rock-salt cadmium(II) sulfide, +1% (110) biaxial strain, out-of-plane dimension fixed / LDA / minimum optical phonon frequency ω_min at the Γ point (imaginary modes negative): 124.5 1/cm
ordered Mg0.25Hg0.25Cd0.5S [I-42m, no. 121], La incorporated on the Hg sublattice, growth conditions giving the lowest defect formation energy / r2SCAN+rVV10 with HSE06 band edges / defect formation energy with EF halfway between the VBM and CBM: 1.07 eV
Ba5(BO3)3Cl [C2221] / r2SCAN / largest electro-optic tensor element rij: 0.14 pm/V / largest product of the cubed refractive index and the Pockels coefficient: 0.75 pm/V / maximum electro-optic figure of merit n³r/ε (ε along the field): 0.07 pm/V
Sn on O-terminated diamond(001) / r2SCAN / interfacial energy: -1.98 J m⁻²
Rh2NiTi [Cmcm, no. 63] / r2SCAN / mean atomic volume: 13 Å³/atom
Sr2GeO4 [P21/c], (010) surface, ending in half a plane of Sr over O / r2SCAN / E_surf: 0.9 J m⁻²
PdGeF6 [P-31c, no. 163] / r2SCAN shifted to the HSE06 gap / long-wavelength index of refraction: 1.57 / high-frequency relative permittivity: 2.47 / 589 nm refractive index: 1.59 / long-wavelength birefringence: 0.017 / birefringence at a wavelength of 589 nm: 0.021 / Abbe value: 46
Ti3MoZn2 [P4/mmm] / r2SCAN / net spin moment: 0.0 μB per atom
BeLa2SiN [P21/m, no. 11] / r2SCAN / interband contribution to ε2 at 3 eV: 7.7 / interband contribution to ε2 at 5 eV: 7.3
IrBr3 (iridium(III) bromide) [C2/m, no. 12], temp. 300 K / r2SCAN+rVV10 / median vg of heat-carrying phonons along the direction of lowest κ: 1.0 km/s / median heat-carrier lifetime in the least thermally conductive direction: 41 ps
GaNiIr2 [P4/mmm, no. 123] / HSE06 / heat of formation: -0.3 eV per atom
PtMgTeO6 [P42nm, no. 102], temp. 300 K / r2SCAN / Λ_median of heat-carrying phonons: 120 nm / κ-weighted median phonon speed: 3.6 km/s / median lifetime of the phonons responsible for heat conduction: 27 ps
SnCo2Sc2 [Cmmm, no. 65] / r2SCAN / Bader volume averaged over Sc sites: 11.3 Å3 / Bader volume averaged over Co sites: 17.7 Å3 / Bader volume averaged over Sn sites: 29.6 Å3
Mo2RhTe4 [P-1, no. 2] / r2SCAN+rVV10 / calculated density: 8.71 g/cc / energy relative to the most stable decomposition products: 122 meV/atom / cohesive energy Ec: 4.21 eV per atom / DOS(EF): 0.32 per eV per atom
Hg2CuBS4 [I-4, no. 82], antisite Hg on the Cu sublattice / r2SCAN with HSE06 band edges (remark: further charges may be stable) / charge-state transition level (+/0) referenced to the VBM: 1.25 eV / charge-state transition level (+/0) under the CBM: 0.01 eV
Mg2Si [Fm-3m], +4.5% shear strain between [001] and [110] / r2SCAN / computed lowest direct bandgap: 2.131 eV [experiment: unstrained Mg2Si (fluorite, Fm-3m): smallest direct gap = 2.1 eV (Γ15 to Γ1 transition, from optical spectra)]
Pd9Zr2La [P4/mmm, no. 123] / r2SCAN / temperature coefficient of resistivity at 300 K: 0.36 % per K / ρ(77 K): 1.1 μΩ·cm / electrical resistivity ρ at 300 K of a 8 nm wire oriented along the most favourable of the three axes: 14 μΩ·cm / current-weighted MFP at 300 K: 55 nm / Drude scattering time τ at 300 K: 66 fs / κe (Wiedemann–Franz, 300 K): 110 W/(m K)
Ti3Cr2Si3 [P63/mcm] / r2SCAN / C11: 308 GPa / C12: 136 GPa / C13: 16.4 GPa / C33: 377 GPa / C44: 84.8 GPa
Y2PdAu [P21/m] / r2SCAN / R(450 nm): 43 % / R(550 nm): 48 % / R(633 nm): 55 % / R(650 nm): 58 %
In2TlNaBr8 [R32, no. 155] / r2SCAN+rVV10 / In–Br nearest-neighbor distance: 2.51 Å / Na–Br nearest-neighbor distance: 3.01 Å / Tl–Br nearest-neighbor distance: 3.77 Å
Sm2O2(CN2) [P-3m1], F on O's site, in the growth that favours it most / r2SCAN with HSE06 band edges / defect formation energy with EF halfway between the VBM and CBM: -0.24 eV
TiMnBa2O6 [R-3m, no. 166] / r2SCAN+U / Curie-Weiss temperature θCW: -37 K
ordered Sr0.5Ca0.5Y2S4 [R3m, no. 160], temp. 600 K / r2SCAN+rVV10 / phonon thermal conductivity: 2.1 W/(m K) / isotopically pure lattice thermal conductivity: 2.1 W/(m K) / κL at 100 nm grain size: 1.5 W/(m K) / lattice component of thermal diffusivity: 1.4 mm²/s / volumetric specific heat at constant volume: 1.48 MJ/(m³ K) / mode-heat-capacity-weighted average anharmonic linewidth as a percentage of frequency: 3.0
C14H12Co3N2O12 [P-1, no. 2] / r2SCAN+rVV10 / F_vib including zero-point energy at 50 K: 176 meV/atom / F_vib including zero-point energy at 100 K: 175 meV/atom / F_vib including zero-point energy at 200 K: 170 meV/atom / F_vib including zero-point energy at 298 K: 160 meV/atom / F_vib including zero-point energy at 600 K: 108 meV/atom / F_vib including zero-point energy at 1000 K: -2 meV/atom
amorphous SiO2/largely crystalline HfO2 with an oxide layer of 50% La and 50% W, at 10.9×10¹⁴ cations/cm² / r2SCAN (remark: a learned potential made the glass; this method failed its lab check) / ΔVT: -0.725 V / added thickness: 5.447 Å / energy difference ΔE per cation relative to the parent oxide crystal: -0.345 eV
KSbOSe [Cc, no. 9] / r2SCAN+rVV10 / magnitude of e²qQ/h at the Sb site: 414 MHz / highest pure quadrupole resonance frequency of antimony: 121 MHz / Vzz(O): -9.02 ×10²¹ V/m² / ηQ(O): 0.83 / magnitude of e²qQ/h at the O site: 5.58 MHz / highest pure quadrupole resonance frequency of oxygen: 1.52 MHz
TaRhO4 [Cmmm, no. 65] / r2SCAN / bulk modulus: 254 GPa
Si0.56La0.36Al0.08Ox glass / r2SCAN+rVV10 (remark: a learned potential made the glass; this method failed its lab check; its conductivities tend to be low) / κAF at 100 K: 0.354 W/(m K) / κAF at 150 K: 0.470 W/(m K) / κAF at 200 K: 0.550 W/(m K) / κAF at 250 K: 0.608 W/(m K) / κAF at 400 K: 0.708 W/(m K) / κAF at 500 K: 0.744 W/(m K)
NaFe3S2O14H6 [C2, no. 5] / r2SCAN+U / computed smallest direct band-gap energy Eg,dir: 2.60 eV
ordered In2.5Ga0.5Cl4 [F-43m, no. 216] / HSE06 / computed band gap Eg: 3.6 eV
HfRh6Ge3P [P-6m2] / r2SCAN / PDOS(EF) of hafnium 5d orbitals per eV per atom of Hf: 0.77 / PDOS(EF) of rhodium 4d orbitals per eV per atom of Rh: 0.50 / PDOS(EF) of germanium 4s orbitals per eV per atom of Ge: 0.039 / PDOS(EF) of germanium 4p orbitals per eV per atom of Ge: 0.19 / PDOS(EF) of phosphorus 3p orbitals per eV per atom of P: 0.37
Rb4OBr2 [I4/mmm] / r2SCAN+rVV10 / energy above the convex hull: 17 meV/atom / cohesive energy Ec: 2.92 eV per atom / calculated density: 3.47 g/cc